DFT results

According to r²SCAN, the (Ca(Hf) + W(Hf)) complex in monoclinic hafnium dioxide (space group P2_1/c, #14) (remark: the host may rearrange around Ca_Hf–W_Hf(+2)) has a metastable (+/2+) defect level above the top of the valence band of -0.07 eV.
At the r²SCAN level, Pd2YCaP2 (space group P-3m1, #164) shows an interband part of Im ε(ω) at a photon energy of 3 eV of 6.5 and an interband part of Im ε(ω) at a photon energy of 5 eV of 6.9.
At the r²SCAN level, ZrMgSb (space group P4/nmm, #129) shows a DOS at E_F with SOC of 0.24 per eV per atom.
According to r²SCAN+rVV10, amorphous Si34Ti7Te59 oxide (remark: a learned potential made the glass) has a harmonic lattice specific heat C_V at 500 K of 0.535 J/(g K) and a harmonic lattice specific heat C_V at 600 K of 0.558 J/(g K).
According to r²SCAN, ScAuBa2O6 (space group Fm-3m, #225) has a formation energy from the elements of -2.31 eV atom⁻¹.
At the r²SCAN+U level, NpCa2O5 (space group C2/c, #15) shows a main component V_zz of the EFG tensor at Ca of 2.08 ×10²¹ V/m², an EFG asymmetry (Ca) of 0.34, an abs(C_Q) for Ca of 2.05 MHz and a highest Ca NQR frequency of 0.434 MHz.
According to r²SCAN, BaAlGaB2O7 (space group R3) has an electron band mass of 0.55 m₀.
At the r²SCAN+rVV10 shifted to the HSE06 gap level, Sr2GeS4 (space group Pnma, #62) shows an E_onset (direct absorption, α = 1/μm) of 3.57 eV, a calculated onset–gap separation (E_onset − E_gap) of 0.26 eV, an E_onset (direct absorption, α = 10/μm) of 4.34 eV, a linear absorption coefficient (direct transitions, 589 nm) of 0.00 per μm and a maximum theoretical PV efficiency for a 0.5-micrometer-thick absorber (direct absorption only) of 1.0 %.
At the r²SCAN+rVV10 with HSE06 band edges level, F-43m LiZnN(110) on R3m BaTiO3(11-20), fit 2 shows a ΔE_v (film relative to the substrate) of 2.87 eV and a ΔE_c (film relative to the substrate) of 1.11 eV.
According to r²SCAN, CuSm3SiS7 (space group P6_3, #173) has a largest component of the Pockels tensor of 1.24 pm/V, a max. electro-optic FOM (n³r) of 21.1 pm/V and a largest n³r divided by the dielectric constant along the field of 1.32 pm/V.
At the r²SCAN level, Ru4LaGe6 (space group I-42m, #121) shows a Ge 4s orbital occupancy per atom of 1.4, an occupied Ge 4s band centre relative to E_F of -8.44 eV, a Ge 4p orbital occupancy per atom of 2.5 and an occupied Ge 4p band centre relative to E_F of -3.00 eV.
At the GGA-PBEsol level, ErSF (space group P4/nmm) (remark: not the ground state) shows a cell parameter a of 3.723 angstrom, a lattice constant c of 6.750 angstrom, a crystal density of 7.750 g/cm3 and an average distance from each atom to its closest neighbor of 2.531 angstrom. As measured, it has a = 3.74, c = 6.78 Å (α (PbFCl type), X-ray powder diffraction) and a density of 7.63 g/cm³ (tetragonal PbFCl type, X-ray density).